r2SCAN+D3(BJ) run on Al2SnSi3O11 (P1) finished: unit cell volume = 224.9 Å³, number of atoms in the cell = 17
r2SCAN+D3(BJ) run on RbK2Ag3Sb2 (R-3m, no. 166) finished: volume of the conventional unit cell (hexagonal axes, 24 atoms) = 736.3 Å³
HSE06 run on LaNiGaSi (Cmcm, no. 63) finished: volume of the unit cell = 301.2 Å³, number of formula units Z = 4, volume per atom = 18.82 Å³
PBEsol run on MgTiZnPt (F-43m, no. 216) finished: cell volume (16 atoms) = 244.6 Å³
PET-MAD-S 1.6 (machine-learned potential) run on AuLi4 (I4/mmm, no. 139) finished: cell volume (Z = 2) = 174.1 Å³
PBEsol run on InB4NAs4 (R3m, no. 160) finished: unit-cell volume (hexagonal axes) = 421.1 Å³, number of atoms in the cell = 30, volume per atom = 14.04 Å³
r2SCAN+rVV10 run on TlAgPaTe3 (Cmcm) finished: unit cell volume (24 atoms) = 768.2 Å³, volume per atom = 32.01 Å³
optB86b-vdW run on Ru2RhNiAl4 (Pmm2) finished: cell volume (8 atoms) = 104.4 Å³